When monoclinic PdPtBi₂O₈ (space group P2/m) is calculated with PBEsol+DMFT, the electronic heat capacity coefficient γ is 11.87 mJ/(mol K²).
We ran PBEsol+DMFT on tetragonal Sc₄RuCo (space group P4/mmm) ((001) biaxial strain, ε∥ = +1.5%, ε⊥ = 0) and found that its electronic heat capacity coefficient γ is 17.502 mJ/(mol K²).
When hexagonal Sc₂Ni₃Ge (space group P6₃/mmc) is calculated with PBEsol+DMFT, the electronic heat capacity coefficient γ is 8.628 mJ/(mol K²).
When tetragonal HfRh₄Zn₂Si (space group P4/mmm) is calculated with PBEsol+DMFT, the electronic heat capacity coefficient γ is 3.896 mJ/(mol K²).
When Ti2WAl (space group P4/mmm) is calculated with PBEsol+DMFT, the electronic heat capacity coefficient γ is 6.004 mJ/(mol K²).
When tetragonal CoCuSn₄ (space group P4/mmm) is calculated with PBEsol+DMFT, the electronic heat capacity coefficient γ is 7.476 mJ/(mol K²).
We ran PBEsol+DMFT on monoclinic Cr₃Al₄Ga₄ (space group Cm) and found that its electronic heat capacity coefficient γ is 13.79 mJ/(mol K²).
We ran PBEsol+DMFT on monoclinic Pd₃Si₄ (space group C2/m) (+3% equibiaxial strain in (100)) and found that its electronic heat capacity coefficient γ is 5.390 mJ/(mol K²).
When triclinic MoIr₃Co₂ (space group P-1) is calculated with PBEsol+DMFT, the electronic heat capacity coefficient γ is 25.722 mJ/(mol K²).
We ran PBEsol+DMFT on orthorhombic SrNiGeZn₂ (space group Cmcm) and found that its electronic heat capacity coefficient γ is 4.725 mJ/(mol K²).
We ran PBEsol+DMFT on orthorhombic Ru₃Co (space group Immm) (constrained to the Fe₃Co lattice) and found that its electronic heat capacity coefficient γ is 32.656 mJ/(mol K²).
When tetragonal FeMn₅ (space group P4/mmm) (constrained to the FeNi₅ lattice) is calculated with PBEsol+DMFT, the electronic heat capacity coefficient γ is 44.430 mJ/(mol K²).
When ScHf3Nb2 (space group P-62m) is calculated with PBEsol+DMFT, the electronic heat capacity coefficient γ is 22.068 mJ/(mol K²).
When trigonal Ti₂MoSe₂Te₄ (space group P3m1) is calculated with PBEsol+DMFT, the electronic heat capacity coefficient γ is 11.160 mJ/(mol K²).
We ran PBEsol+DMFT on trigonal NbW₂S₄Se₂ (space group P-3m1) and found that its electronic heat capacity coefficient γ is 10.386 mJ/(mol K²).
When rhombohedral Y₂Cr₃Al (space group R-3m) is calculated with PBEsol+DMFT, the electronic heat capacity coefficient γ is 37.734 mJ/(mol K²).